Crystal  Symmetry  Method  Remark  Result
Heusler GaVRu2(110)  -  r²SCAN  -  E_vac − EF 4.7 eV
amorphous indium tin oxide (In0.91Sn0.09O1.545)  -  r²SCAN  a learned potential made the glass  low-frequency dielectric constant 15.533
barium copper tungsten oxide (Ba2CuWO6)  I4/mmm, No. 139  r²SCAN  -  centroid of the Ba-projected phonon DOS 107 cm-1; centroid of the Cu-projected phonon DOS 193 cm-1; centroid of the W-projected phonon DOS 192 cm-1; centroid of the O-projected phonon DOS 403 cm-1
intermetallic Y2Ni2Zn  Immm, No. 71  r²SCAN+rVV10  -  theoretical band gap 0.0 eV